r2SCAN gives the (110) surface of rutile TaO2 (P42/mnm) (ending in O over Ta2O2) a mean of the two principal surface stresses (tension positive) of -0.2 N/m.

r2SCAN predicts that the SrPd2As2(1 0 3) surface (I4/mmm, No. 139) (outermost layer Pd, subsurface As) has a mean of the two principal surface stresses (tension positive) of 0.7 N/m.

r2SCAN+rVV10 predicts that the BiInS3(0 0 1) surface (P21/m, No. 11) (outermost layer S, subsurface Bi) has a mean of the two principal surface stresses (tension positive) of 0.6 N/m.

r2SCAN predicts that the LaRh3Si2(11-21) surface (P6/mmm, No. 191) (outermost layer half a plane of Rh, subsurface LaRh2Si2) has a mean of the two principal surface stresses (tension positive) of 2.3 N/m.

r2SCAN predicts that the Ag2NiRhF8(0 1 0) surface (P2/m, No. 10) (outermost layer half a plane of NiF2, subsurface Ag) has a mean of the two principal surface stresses (tension positive) of 0.7 N/m.

r2SCAN gives the K8Na3Tl13(01-12) surface (R-3m, No. 166) (outermost layer half a plane of Na, subsurface K) a mean of the two principal surface stresses (tension positive) of 0.2 N/m.

r2SCAN predicts that the Ni3Pt(0 0 1) surface (Pmmm, No. 47) (outermost layer half a plane of Ni, subsurface Ni and Pt) has a mean of the two principal surface stresses (tension positive) of 1.5 N/m.

r2SCAN gives the (001) surface of Y2NiRu (P4/mmm) (ending in half a plane of Ni over Y) a mean of the two principal surface stresses (tension positive) of -0.4 N/m.

r2SCAN+rVV10 gives the Bi2SnTe4(10-110) surface (R-3m, No. 166) (outermost layer Te, subsurface Bi) a mean of the two principal surface stresses (tension positive) of 0.0 N/m.

r2SCAN predicts that the Co2Ga2Sn(01-11) surface (P-3m1, No. 164) (outermost layer Ga, subsurface Co) has a mean of the two principal surface stresses (tension positive) of 1.0 N/m.

r2SCAN predicts that the Mn2B3(1 3 1) surface (Cmcm, No. 63) (outermost layer B, subsurface B and MnB) has a mean of the two principal surface stresses (tension positive) of 3.8 N/m.

r2SCAN predicts that the (0001) surface of Ti2Sn (P63/mmc) (ending in half a plane of Ti over TiSn) has a mean of the two principal surface stresses (tension positive) of 1.0 N/m.

r2SCAN predicts that the (100) surface of MgRh6Al5 (Immm) (ending in MgRh6Al5 over MgRh6Al5) has a mean of the two principal surface stresses (tension positive) of 2.7 N/m.

r2SCAN gives the AgF(10-10) surface (P63/mmc, No. 194) (outermost layer Ag, subsurface 2 F) a mean of the two principal surface stresses (tension positive) of -0.3 N/m.

r2SCAN gives the rock-salt GeSe(3 1 1) surface (outermost layer half a plane of Se, subsurface Ge) a mean of the two principal surface stresses (tension positive) of -0.4 N/m.

r2SCAN+rVV10 gives the MgCd2Se2S(1 0 0) surface (Cmc21, No. 36) (outermost layer CdSe, subsurface MgS) a mean of the two principal surface stresses (tension positive) of 0.4 N/m.

r2SCAN predicts that the (0001) surface of Nb2CAs MAX phase (P63/mmc) (ending in half a plane of As over Nb) has a mean of the two principal surface stresses (tension positive) of 4.8 N/m.

r2SCAN predicts that the (100) surface of CaPd2F11 (I4/mcm) (ending in half a plane of CaF over 2 F) (remark: The work function lies outside the usual range, so it may be wrong) has a mean of the two principal surface stresses (tension positive) of 0.3 N/m.

r2SCAN gives the Ag2Au3Ga2(3 1 -1) surface (C2/m, No. 12) (outermost layer AuGa, subsurface Ag) a mean of the two principal surface stresses (tension positive) of 2.2 N/m.

r2SCAN gives the (0001) surface of CeCo3B2 (P6/mmm) (ending in half a plane of CeB2 over 3 Co) a mean of the two principal surface stresses (tension positive) of 1.4 N/m.

r2SCAN predicts that the Mg6Pd(0 0 1) surface (Cmcm, No. 63) (outermost layer half a plane of Mg, subsurface Mg) has a mean of the two principal surface stresses (tension positive) of 1.1 N/m.

r2SCAN predicts that the L12 Pd3Sn(1 1 0) surface (outermost layer half a plane of PdSn, subsurface 2 Pd) has a mean of the two principal surface stresses (tension positive) of 1.5 N/m.

r2SCAN predicts that the K2MoO4(2 0 -1) surface (C2/m, No. 12) (outermost layer K, subsurface O) has a mean of the two principal surface stresses (tension positive) of 0.2 N/m.

r2SCAN predicts that the CaCoNiSi2(0 0 1) surface (I-4m2, No. 119) (outermost layer half a plane of Ca, subsurface Si) has a mean of the two principal surface stresses (tension positive) of 0.4 N/m.

r2SCAN+rVV10 predicts that the (100) surface of La2Se2S (Cmc21) (ending in La2Se2S over La2Se2S) has a mean of the two principal surface stresses (tension positive) of 0.1 N/m.

r2SCAN predicts that the CuMoO4-III(0 0 1) surface (P-1, No. 2) (outermost layer O, subsurface O and Mo) has a mean of the two principal surface stresses (tension positive) of -1.0 N/m.

r2SCAN+rVV10 predicts that the Nb2Se9(0 1 -1) surface (P-1, No. 2) (outermost layer 3 Se, subsurface 2 Se) has a mean of the two principal surface stresses (tension positive) of 0.0 N/m.

r2SCAN gives the Mg3RhPd2(1 1 0) surface (P4/mmm, No. 123) (outermost layer Mg3RhPd2, subsurface Mg3RhPd2) a mean of the two principal surface stresses (tension positive) of 1.2 N/m.

r2SCAN+rVV10 predicts that the (10-2) surface of BiAsTe3 (P21/m) (ending in Te over BiTe, As and Te) has a mean of the two principal surface stresses (tension positive) of 0.3 N/m.

r2SCAN gives the TaH(1 1 0) surface (Cccm, No. 66) (outermost layer half a plane of Ta, subsurface TaH2) a mean of the two principal surface stresses (tension positive) of 2.0 N/m.

r2SCAN predicts that the LiYW2O8(0 1 1) surface (P2/c, No. 13) (outermost layer O, subsurface half a plane of Li2O2 and W) has a mean of the two principal surface stresses (tension positive) of 1.3 N/m.

r2SCAN predicts that the (10-10) surface of BiTiTaO6 (P-31c) (ending in Ti (out of TiTa) over half a plane of O, half a plane of O, Ta (out of TiTa) and Bi2O4) has a mean of the two principal surface stresses (tension positive) of -0.8 N/m.